{"compound": "Na2BaO2", "space_group": "P-3m1", "method": "vdW-DF-cx", "volume of the conventional unit cell [Å³]": 85.92, "number of formula units Z": 1}
{"compound": "brannerite cadmium metavanadate", "method": "GGA-PBEsol", "cell volume [Å³]": 212.3, "number of atoms in the cell": 18, "volume per atom [Å³]": 11.79}